Simulation summary

According to r2SCAN+U, RuFeCaO4 (Pnma, No. 62) has a conventional cell volume (28 atoms) of 302.7 Å³.